First-principles data

Formula  Space group  System  Functional  Remark  Result
Nb3V8Pt  R3m  -  DFT (r2SCAN)  -  modulus of elasticity in shear 71.7 GPa; modulus of elasticity in tension 192 GPa; Poisson ratio 0.34; theoretical density 8.29 g/cm^3; bulk modulus of elasticity 200 GPa; universal anisotropic index 0.01
Ca<sub>2</sub>MnSbO<sub>6</sub>  P2<sub>1</sub>/m, No. 11  absolute temperature 300 K  r2SCAN+U  -  phononic part of the thermal conductivity for heat flow along the crystallographic a axis 4.4 W/mK; lattice thermal conductivity κ<sub>l</sub> in the b direction 5.7 W/mK; κ<sub>ph</sub> ∥ c 4.4 W/mK
CaAl<sub>2</sub>As<sub>2</sub>O<sub>7</sub>  R32, No. 155  -  DFT (r2SCAN)  signs depend on the cell's orientation  nonlinear optical coefficient d<sub>11</sub> 1.73 pm/V
FeRu<sub>2</sub>Al<sub>3</sub>  P4/mmm, No. 123  -  DFT (r2SCAN)  -  C<sub>abs</sub>/V of a small sphere in water (400–700 nm) 17 μm²/μm³; C<sub>abs</sub>/V of a small sphere in water (700–1350 nm) 6.4 μm²/μm³
Bi(CO<sub>3</sub>)F  P-62m, No. 189  n-type carriers  HSE06 + SOC  -  thermoelectric power at 300 K and a carrier density of 1e+18 cm⁻³ -551 μV/K; thermoelectric power at 300 K and a carrier density of 1e+19 cm⁻³ -354 μV/K; thermoelectric power at 300 K and a carrier density of 1e+20 cm⁻³ -166 μV/K; thermoelectric power at 300 K and a carrier density of 1e+21 cm⁻³ -55 μV/K
SrMg<sub>5</sub>P<sub>4</sub>  P-3m1, No. 164  -  r2SCAN+D3(BJ)-ATM  -  formation energy per atom -0.98 eV atom⁻¹
ZrPdAu4  C2/m  -  DFT (r2SCAN)  -  size of the Pd NMR quadrupolar coupling C<sub>Q</sub> 258 MHz; highest NQR transition frequency for Pd 77.2 MHz
Ba<sub>4</sub>PdTi<sub>2</sub>O<sub>10</sub>  Cmce, No. 64  absolute temperature 300 K  DFT (r2SCAN)  -  grain-interior phonon thermal conductivity parallel to a at 100 nm grain size 1.9 W/mK; intragranular κ<sub>lat</sub> along the b axis (grain size 100 nm) 1.2 W/mK; lattice thermal conductivity κ<sub>L</sub> of an individual 100 nm crystallite along the c axis 1.7 W/mK
CaYAg<sub>6</sub>  Pm-3, No. 200  -  DFT (r2SCAN)  -  mean imaginary dielectric constant ε₂ due to interband transitions at wavelengths of 800 to 2500 nm 13
(010)-oriented HgZnTe<sub>2</sub> surface  Pmc2<sub>1</sub>, No. 26  top layer Te, then Zn, from the bulk band edges  r2SCAN+rVV10  -  surface electron affinity (EA) 4.62 eV
Ba2Bi2O5  P21/c  -  r2SCAN+rVV10  -  B<sub>0</sub> 56 GPa
Fe3Ir2Pd  P4/mmm  -  DFT (r2SCAN)  -  V<sub>zz</sub>(Pd) 3.97 ×10²¹ V/m²; (V<sub>xx</sub> − V<sub>yy</sub>)/V<sub>zz</sub> at the Pd site 0.00; size of the Pd NMR quadrupolar coupling C<sub>Q</sub> 63.3 MHz; highest NQR transition frequency for Pd 19.0 MHz
HgBeS2  Pna21  self-trapped hole  DFT (r2SCAN)  no self-trapped carrier was found  polaron self-trapping energy 0.00 eV
ThFe<sub>4</sub>Ni<sub>8</sub>  I4/mmm, No. 139  -  DFT (r2SCAN)  -  formation energy per atom -0.18 eV atom⁻¹
Sr<sub>6</sub>P<sub>3</sub>N  R-3, No. 148  -  the study of doping limits (r2SCAN+rVV10, against HSE06's band edges)  -  depth of the n-type pinning level below the bottom of the conduction band -0.66 eV; Fermi-level limit for hole doping, measured upward from the top of the valence band 0.87 eV
Cu4CoGe2S7  C2  -  DFT (r2SCAN)  -  V<sub>zz</sub>(Co) 3.99 ×10²¹ V/m²; (V<sub>xx</sub> − V<sub>yy</sub>)/V<sub>zz</sub> at the Co site 0.01; size of the Co NMR quadrupolar coupling C<sub>Q</sub> 40.5 MHz; highest NQR transition frequency for Co 8.68 MHz; V<sub>zz</sub>(Ge) 5.73 ×10²¹ V/m²; (V<sub>xx</sub> − V<sub>yy</sub>)/V<sub>zz</sub> at the Ge site 0.51